DFT results

According to r2SCAN meta-GGA, Al₂Rb₂P₂O [No. 12] has a mean Bader atomic volume of rubidium of 26.4 Å^3, a mean Bader atomic volume of aluminum of 5.5 Å^3, a mean Bader atomic volume of phosphorus of 37.7 Å^3 and a mean Bader atomic volume of oxygen of 19.2 Å^3.
According to GGA-PBEsol, PbIn₂BaCl₆ [No. 146] has a static dielectric constant ε_0 of 15.
According to GGA-PBEsol, Zn₂CaAs₂ [No. 129] (constrained to the CaCu₂As₂ lattice) (remark: doubtful) has an imaginary refractive index (589 nm) of 3.296.
According to r2SCAN+rVV10, C₄H₇GaO₈ [No. 72] has a volume per atom of 9 Å³/atom.
According to r2SCAN meta-GGA, TlSc [No. 123] has an ε_1 at 633 nm of 2.9 and an imaginary part of the relative permittivity at 633 nm of 22.
At the r2SCAN+rVV10 level, Zn₂HgBr₆ [No. 15] shows a distance to the convex hull of 24 meV per atom, an E_coh of 2.28 eV atom⁻¹, a theoretical density of 5.05 g cm⁻³ and a formation energy per atom including spin-orbit coupling of -0.828 eV atom⁻¹.
At the GGA-PBEsol level, Si-site Cd in orthorhombic PtSi [No. 62] (1/16 substitution) shows a DOS within ~0.4 eV of E_F of 0.232 states/eV per atom.
At the HSE06 hybrid DFT level, LiNaGeBr₄ [No. 74] shows a computed direct gap E_g^dir of 3.78 eV and a computed band-gap energy (incl. SOC) of 3.40 eV.